Calculated properties

Sr2NiPdP2 (P-6m2); r2SCAN meta-GGA (remark: metallic, and in good metals electrons carry most of the heat); B/G 2.07; vl 5.05 km/s; transverse speed of sound 2.74 km/s; Debye sound velocity vD 3.05 km/s; Debye temperature 329 K; theoretical minimum κL 0.77 W/(m·K)
TaV3Zn2C2 (P3m1); HSE06 hybrid DFT; formation energy from the elements -0.46 eV atom⁻¹